Simulation summary

[r2SCAN+rVV10] a-In₀.₇₄Al₀.₁₃Hf₀.₁₃O₁.₅₆₅ (remark: a learned potential made the glass): vibrational entropy at 300 K = 2.55 k_B per atom, vibrational zero-point energy = 64.6 meV per atom
[DFT (r2SCAN)] Mg₂CoZn₃ (space group R3̄m, #166): E_above_hull = 0.0 meV per atom, cohesive energy E_c = 2.22 eV per atom, density of states at the Fermi energy = 0.36 per eV per atom, band-structure Sommerfeld coefficient γ_band = 5.10 mJ/(mol K²), crystal density = 5.55 g cm⁻³
[r2SCAN+rVV10] Ba2ZnSbS5 (space group Cmc21): E_above_hull = 85 meV per atom, cohesive energy E_c = 4.08 eV per atom, density of states at the Fermi energy = 0.31 per eV per atom, band-structure Sommerfeld coefficient γ_band = 6.48 mJ/(mol K²), crystal density = 4.53 g cm⁻³, formation energy with SOC = -1.380 eV per atom
[DFT (r2SCAN)] LaYCo₆ (space group R3m, #160): E_above_hull = 82 meV per atom, cohesive energy E_c = 4.56 eV per atom, density of states at the Fermi energy = 0.82 per eV per atom, band-structure Sommerfeld coefficient γ_band = 15.44 mJ/(mol K²), crystal density = 7.91 g cm⁻³
[DFT (r2SCAN)] BiAsO3 (space group P21/c): 50 K vibrational entropy = 19.0 J/(mol K), 100 K vibrational entropy = 48.0 J/(mol K), 200 K vibrational entropy = 96.5 J/(mol K), 298 K vibrational entropy = 134.0 J/(mol K), 600 K vibrational entropy = 210.5 J/(mol K), 1000 K vibrational entropy = 272.0 J/(mol K)
[PBEsol+DMFT] Zr₂CrWTa₄C₈ (space group P1̄, #2), -3% biaxial strain in the (001) plane: Sommerfeld coefficient γ = 28.62 mJ/(mol K²)
[DFT (r2SCAN)] Fe₂As (space group P4/nmm, #129): E_above_hull = 42 meV per atom, cohesive energy E_c = 4.10 eV per atom, density of states at the Fermi energy = 0.43 per eV per atom, band-structure Sommerfeld coefficient γ_band = 3.06 mJ/(mol K²), crystal density = 7.39 g cm⁻³
[r2SCAN+U] CaMnSi2O6 (space group C2/c): 50 K vibrational entropy = 7 J/(mol K), 100 K vibrational entropy = 34 J/(mol K), 200 K vibrational entropy = 102 J/(mol K), 298 K vibrational entropy = 162 J/(mol K), 600 K vibrational entropy = 301 J/(mol K), 1000 K vibrational entropy = 418 J/(mol K)